First-principles data

crystal  space group  theory  result
ordered Zn0.75Hg0.25Se0.25S0.25Te0.5  P3m1, #156  GGA-PBEsol  unit cell volume (8 atoms) 206.7 Å³
thortveitite-type Y2Si2O7  -  DFT-LDA  unit cell volume (Z = 2) 276.2 Å³; volume per atom 12.56 Å³